Crystal, Space group, Method, Remark, Result
Na2Li2PbO4, C2/m, r2SCAN meta-GGA, -, ΔE_f -1.6 eV/atom
Al4As2S3, P-6m2, DFT (PBE), doubtful, D(E) averaged from about 0.4 eV below to about 0.4 eV above E_F 0.215 states/eV per atom
Na3Ag2V3F22, P-1, r2SCAN+U+rVV10, -, density 3.43 g/cm³; formation energy with respect to competing phases 25 meV per atom
CrNi2LiO4, I4/mmm, "derived from harmonic phonons (r2SCAN+U, with PBEsol+U's Born charges)", -, "C_V/V (r2SCAN+U, harmonic, T = 298 K) 3.59 MJ/(m³·K)"
Zn2Ni3Ca, P6/mmm, r2SCAN meta-GGA, -, ΔE_f -0.3 eV/atom
MnLiSb, P4/nmm, r2SCAN+rVV10, -, volume per atom 19 Å³ per atom
CoNiO2, R-3m, DFT (PBE), -, volume per atom 10 Å³ per atom
Ti2CO, R-3m, r2SCAN+rVV10, -, volume per atom 10 Å³ per atom